DFT results

the Cu(111)/1L-BiOCl contact was studied in r2SCAN+rVV10 with HSE06 band edges (remark: this method failed a lab check: a barrier's change between two contacts, against spectra), where its Schottky barrier height for holes equals 3.798 eV.